| Compound | Space group | Theory | ρλ along the worst axis [×10⁻¹⁶ Ω m²] |
|---|---|---|---|
| AuGeTe₃ | C2/m | r²SCAN+rVV10 | 153 |